{"formula": "Cu2InSn2", "sg": "No. 15", "case": "Mössbauer signal from 119Sn nuclei", "xc": "DFT-r2SCAN", "isomer shift against CaSnO3 or SnO2 (Sn) [mm/s]": 2.30, "quadrupole splitting (Sn) [mm/s]": -1.50, "field gradient Vzz (Sn) [×10²¹ V/m²]": 17.9, "field gradient's asymmetry (Sn)": 0.27}
{"formula": "In2SnTeO8", "sg": "No. 65", "case": "Mössbauer signal from 119Sn nuclei", "xc": "DFT-r2SCAN", "isomer shift against CaSnO3 or SnO2 (Sn) [mm/s]": 0.19, "quadrupole splitting (Sn) [mm/s]": 1.88, "field gradient Vzz (Sn) [×10²¹ V/m²]": -20.3, "field gradient's asymmetry (Sn)": 0.85}